Computed values

ThOs2Si2 (I4/mmm, #139)
functional: r²SCAN
EPC constant λ: 0.34
share of the total EPC constant due to the three lowest-frequency phonon branches: 38 %
superconducting transition temperature: 0.00 K
anisotropic superconducting transition temperature: 0.00 K
γ (with electron-phonon mass enhancement): 7.5 mJ/(K² mol of formula units)
density of states at the Fermi level for both spins: 0.48 per eV per atom

Cu3NiBr8 (C2/m, #12)
functional: r²SCAN+U+rVV10
E_form: -0.5 eV/atom

Mg5Zn2O7 (Immm, #71)
functional: LDA
remark: doubtful: it includes the strain energy of another functional's geometry
E_form: -2.5 eV/atom

monoclinic HfO2 (P21/c), Sn on Hf's site next to interstitial N
functional: HSE06
remark: N_i can rearrange into a lower defect
pairing energy for Sn(Hf)^{0} + N(i)^{3+} → (Sn(Hf)-N(i))^{3+} (isolated defects minus complex): 0.41 eV
pairing energy for Sn(Hf)^{0} + N(i)^{2+} → (Sn(Hf)-N(i))^{2+} (isolated defects minus complex): 0.12 eV
pairing energy for Sn(Hf)^{0} + N(i)^{+} → (Sn(Hf)-N(i))^{+} (isolated defects minus complex): 0.12 eV
pairing energy for Sn(Hf)^{0} + N(i)^{0} → (Sn(Hf)-N(i))^{0} (isolated defects minus complex): 0.27 eV
pairing energy for Sn(Hf)^{0} + N(i)^{-} → (Sn(Hf)-N(i))^{-} (isolated defects minus complex): 0.31 eV

I4/mcm BaTe2(100) on Pmn21 Te2SO7(010)
functional: r²SCAN+rVV10 with HSE06 band edges
valence band offset ΔE_v (positive if lower in Te2SO7): 4.25 eV
conduction band offset ΔE_c (positive if lower in Te2SO7): 0.51 eV

Y2ScN3 (P-3m1), Mg on Y's site, in the growth that favours it most
functional: r²SCAN with HSE06 band edges
defect formation energy with E_F halfway between the VBM and CBM: 1.23 eV

Sr3LaBiCu2HgO10 (P1, #1)
functional: r²SCAN+U
principal EFG component V_zz at the La site: -4.45 ×10²¹ V/m²
asymmetry parameter η of the La EFG tensor: 0.13
absolute value of the nuclear quadrupole coupling constant of lanthanum: 22.2 MHz
highest NQR transition frequency for La: 4.75 MHz
principal EFG component V_zz at the Bi site: -43.2 ×10²¹ V/m²
asymmetry parameter η of the Bi EFG tensor: 0.57

NbW2Mo (F-43m), (110) surface, 4.5 Å film
functional: HSE06
calculated electronic band gap: 0.0 eV

SrRhGa2 (Pnma, #62)
functional: r²SCAN
Drude plasma energy ħΩ_p: 1.96 eV
√⟨v_F²⟩: 3.39 ×10⁵ m/s
product of resistivity and mean free path: 45.3 ×10⁻¹⁶ Ω m²
minimum unscreened plasma frequency: 1.44 eV
Drude plasma energy (maximum over directions): 2.45 eV
ρλ product along the best axis: 32.8 ×10⁻¹⁶ Ω m²

SrPt2Al (Pnma, #62)
functional: r²SCAN
L* value: 80
a*: 1
b* (CIELAB color): 0.00
chroma in the CIE L*a*b* colour space: 1

YNb2Pd9 (I4/mmm, #139)
functional: r²SCAN
optical absorption per unit volume of a small spherical particle in water between 400 and 700 nm: 8.6 μm²/μm³
optical absorption per unit volume of a small spherical particle in water between 700 and 1350 nm: 3.5 μm²/μm³

ZrTiNi6 (Cmmm)
functional: HISS+SOC
mean atomic volume: 12 A^3/atom